Computed values

Formula, Space group, Functional, Upper bound on (BH)_max [kJ/m³], net spin magnetization [T]
orthorhombic InPt₆Rh₅, Cmmm, r²SCAN+SOC, 23, 0.34